According to HSE06 hybrid DFT, BS (P3̄m1) (remark: doubtful: it includes the strain energy of another functional's geometry) has a formation enthalpy of -0.46 eV/atom.

At the OFR2 level, Ti₂La₂O₇ (C2/m) (remark: doubtful: it includes the strain energy of another functional's geometry) shows a formation enthalpy of -3.41 eV/atom.